First-principles data

ZrTi2N3 (R32) by PBEsol+DMFT => electronic heat capacity coefficient γ 6.198 mJ/(mol K²)
wurtzite indium(III) nitride (InN) by GGA-PBEsol => mean linear thermal expansion coefficient at 300 K 3.652 10⁻⁶/K, mean Grüneisen parameter at 300 K 0.705, heat capacity at constant pressure at 300 K 39.32 J/(mol K), entropy at 298.15 K 46.02 J/(mol K) [lab value: linear thermal expansion coefficient = 3.83 10⁻⁶/K, heat capacity = 41.87 J/(mol K) (wurtzite, 300 K), standard entropy = 10.4 cal/(mol K) (298.15 K)]